r2SCAN run on Pt₁₁GaGe₂₄ (P2/m) finished: total magnetic moment = 0.00 μB/formula unit
PBE run on Ce₂NiZrO₆ (Fm3̄m) (remark: doubtful; another spin order may be lower) finished: net moment = 2.27 μB per formula unit